Computed values

compound & space group & functional & unit-cell volume [Å³] & number of formula units Z \\
\hline
monoclinic lithium vanadium pyrophosphate & #4 & r²SCAN+U & 260.0 & 2 \\